Computed values

1. VRh6Ga in P4/mmm: HISS near-Fermi-level density of states (DOS, window half-width ≈ 0.4 eV) 0.436 states/eV per atom
2. orthorhombic CuPd3Y4 in #25, scandium substitutional on yttrium (ScY) (next to 7 Pd), 1 out of 16: GGA-PBEsol near-Fermi-level density of states (DOS, window half-width ≈ 0.4 eV) 0.680 states/eV per atom
3. monoclinic CrW4NbTiTa in #8: r2SCAN+rVV10 near-Fermi-level density of states (DOS, window half-width ≈ 0.4 eV) 0.836 states/eV per atom
4. orthorhombic ZnNiPtZr in #44: HSE06 near-Fermi-level density of states (DOS, window half-width ≈ 0.4 eV) 0.503 states/eV per atom
5. rhombohedral CuNi3S8 in #148: GGA-PBEsol (remark: doubtful: the cells may be in different spin or electronic states, so their differences needn't come from the stated change) near-Fermi-level density of states (DOS, window half-width ≈ 0.4 eV) 0.630 states/eV per atom
6. tetragonal Ga2Pt2Ba in #129: GGA-PBEsol near-Fermi-level density of states (DOS, window half-width ≈ 0.4 eV) 0.537 states/eV per atom
7. La4Pt3Cu in Pmm2: GGA-PBEsol near-Fermi-level density of states (DOS, window half-width ≈ 0.4 eV) 0.793 states/eV per atom
8. HfGa2-type Al2Ti: LDA near-Fermi-level density of states (DOS, window half-width ≈ 0.4 eV) 0.457 states/eV per atom
9. rhombohedral Zn2Ca2SrSi2 in #166, neutral calcium self-interstitial (Ca_i), calculated in a cell of 28 atoms: GGA-PBEsol near-Fermi-level density of states (DOS, window half-width ≈ 0.4 eV) 0.478 states/eV per atom
10. Hf3Co4Ge2Si2 in C2/m, Y substituting for Hf (6-fold site), 1 in 9: r2SCAN+SOC near-Fermi-level density of states (DOS, window half-width ≈ 0.4 eV) 0.604 states/eV per atom
11. CsCl-type CuPd: LDA near-Fermi-level density of states (DOS, window half-width ≈ 0.4 eV) 1.109 states/eV per atom
12. monoclinic Ti4W2VNbC8 in #12: SOGGA near-Fermi-level density of states (DOS, window half-width ≈ 0.4 eV) 0.370 states/eV per atom
13. tetragonal AuRh3Y4 in #123: vdW-DF2 near-Fermi-level density of states (DOS, window half-width ≈ 0.4 eV) 0.574 states/eV per atom
14. hexagonal Pt3Hf5 in #193, neutral hafnium vacancy (VHf) (8-fold site), calculated in a cell of 32 atoms: r²SCAN near-Fermi-level density of states (DOS, window half-width ≈ 0.4 eV) 0.743 states/eV per atom
15. NbVMo4 in P21/m, +2.4% biaxial strain in the (001) plane: r²SCAN near-Fermi-level density of states (DOS, window half-width ≈ 0.4 eV) 0.585 states/eV per atom, mean biaxial stress (tension positive) 8.635 GPa
16. orthorhombic TaVW2S8 in #44: GGA-PBEsol near-Fermi-level density of states (DOS, window half-width ≈ 0.4 eV) 0.327 states/eV per atom, DOS spin polarization near EF -7.94 %, max. atomic spin moment ms 0.854 Bohr magnetons